## CuCr2(P2O7)2 (P21/c, No. 14)
r2SCAN+U results
total magnetic moment per atom: 0.00 μB per atom

## CuAl2Se3I (Cm)
r2SCAN+rVV10 results
energy above the convex hull: 28 meV per atom
cohesive energy: 3.81 eV/atom
volumetric mass density: 4.58 g/cm3
formation energy with SOC: -0.777 eV/atom

## Ba4Zr3O10 (I4/mmm, No. 139)
PBEsol results
lowest Γ-point phonon frequency excluding acoustic modes (imaginary reported as negative): 52.97 cm^-1
average high-frequency dielectric constant: 4.753
static refractive index n(0) averaged over directions: 2.180
birefringence Δn (n_e − n_o): 0.011

## Co5Ga3 (Cmmm, No. 65)
r²SCAN results
Co 3d partial density of states at the Fermi level per eV per Co atom: 0.28
Ga 4s partial density of states at the Fermi level per eV per Ga atom: 0.027
Ga 4p partial density of states at the Fermi level per eV per Ga atom: 0.16

## TaSe2H (R3m, No. 160), freestanding sheet, 1L
HSE06+D3 results
calculated E_g (direct): 3.307 eV

## wurtzite BeO (P63mc), F on O's site next to a vacancy of O
PBE0 results
(+3/+1) defect level above the top of the valence band: 3.84 eV
(+1/0) defect level above the top of the valence band: 7.50 eV
(0/−1) defect level above the top of the valence band: 7.71 eV

## AgZn7Al12 (R-3)
r²SCAN results
⟨V_Bader⟩(Ag): 19.7 Å3
⟨V_Bader⟩(Zn): 17.4 Å3
⟨V_Bader⟩(Al): 15.1 Å3

## TiMnPt6 (P63/mmc)
r²SCAN results
E_f: -0.70 eV/atom